formula, symmetry, functional, remark, result
Hg5S3SeTe, Imm2, r2SCAN, -, formation enthalpy -0.2 eV per atom
Ga2S3, I41md, r2SCAN+rVV10, -, specific heat c_v at 298 K 0.468 kJ/(kg K)
monoclinic Sn5Ni2, C2/c, r2SCAN, -, R at λ = 450 nm 65 %; R at λ = 550 nm 67 %; R at λ = 633 nm 70 %; R at λ = 650 nm 70 %
tetragonal BeSiS3, I-42d, HSE06, -, calculated minimum direct band gap 3.68 eV
RhSb, Pnma, r2SCAN, without LO-TO splitting, highest optical phonon frequency at Γ 216 cm^-1
Ag2BeSnTe4, I-42m, r2SCAN+rVV10, -, one-dimensional rms displacement of Ag atoms at 0 K 0.053 Å; one-dimensional rms displacement of Be atoms at 0 K 0.075 Å; one-dimensional rms displacement of Sn atoms at 0 K 0.041 Å; one-dimensional rms displacement of Te atoms at 0 K 0.042 Å
orthorhombic LaLiGe2, Pnma, r2SCAN, -, total e–ph coupling constant 0.29; partial λ of the lowest three phonon branches relative to λ_tot 8 %; superconducting transition temperature 0.00 K; anisotropic T_c 0.00 K; Sommerfeld constant γ including the electron-phonon factor (1 + λ) 2.8 mJ/(K² mol of formula units); D(E_F) including both spins 0.23 per eV per atom
tetragonal GaInRh2, P4/mmm, r2SCAN, -, formation enthalpy -0.6 eV per atom